DFT results

LDA gives Cs3AuI2 in I4/mmm a cell volume V of 582.9 Å³ and a number of atoms in the cell of 12.

PET-MAD-S 1.6+D3(BJ) (machine-learned potential) gives ordered Cd0.2Zn0.8Se in R3m a cell volume V (hexagonal axes, 30 atoms) of 703.6 Å³.

r2SCAN+rVV10 gives LiBi3Te2 (lithium bismuth telluride) in R-3m a cell volume V (hexagonal axes) of 1156 Å³ and a number of atoms in the cell of 36.

r2SCAN predicts that LuV4Cu3O12 (lutetium vanadium copper oxide) in Im-3 has a cell volume V of 385.0 Å³ and a number of formula units Z of 2.

r2SCAN predicts that rutile tin dioxide has a cell volume V of 72.52 Å³ and a number of formula units Z of 2.

PBE gives rutile WO2 in P42/mnm a cell volume V of 67.48 Å³ and a number of atoms in the cell of 6.

PBEsol gives Sc2PtAl4Si2 (scandium platinum aluminum silicide) in I4/mmm a cell volume V of 311.3 Å³, a number of atoms in the cell of 18 and a volume per atom of 17.29 Å³.

PBEsol predicts that SrAuAs in P63/mmc has a cell volume V of 144.7 Å³ and a number of formula units Z of 2.

PBEsol predicts that Au3PS4 in P-43m has a cell volume V of 164.1 Å³ and a number of atoms in the cell of 8.

PET-OMAD-S+D3(BJ) (machine-learned potential) predicts that ordered Ga0.5Al0.5P in P3m1 has a cell volume V of 158.1 Å³ and a number of atoms in the cell of 8.

r2SCAN gives V5Ge in Cmmm a cell volume V of 159.8 Å³, a number of atoms in the cell of 12 and a volume per atom of 13.32 Å³.

HSE06 gives LaYGaGe (lanthanum yttrium gallium germanide) in Amm2 a cell volume V of 203.8 Å³ and a number of formula units Z of 2.

r2SCAN gives the V-Pd-Au compound VPd2Au2 in I4/mmm a cell volume V (Z = 2) of 157.9 Å³.

r2SCAN gives the Ce-Zr compound CeZr3 in Pm-3m a cell volume V of 97.49 Å³ and a number of atoms in the cell of 4.

HSE06 gives the Rh-Mg-Ga compound Rh3Mg2Ga in P4/mmm a cell volume V (Z = 1) of 85.19 Å³.

PBEsol gives In2CO in P-6m2 a cell volume V of 60.97 Å³ and a number of atoms in the cell of 4.